[r2SCAN meta-GGA] monoclinic PdPt8W2 [C2/m, monoclinic]: cell volume V (22 atoms) = 335.9 Å³
[DFT (PBE)] tetragonal ordered Mn3Ge0.5Si0.5 [P4/mmm, tetragonal] (remark: not the ground state): cell volume V = 94.57 Å³, number of atoms in the cell = 8
[MACE-MPA-0 (machine-learned potential)] MnNiP [P4/nmm]: unit-cell volume = 69.05 Å³, number of formula units Z = 2
[r2SCAN meta-GGA] In3AlN2Sb2 [Pmm2]: unit-cell volume = 178.6 Å³, number of formula units Z = 1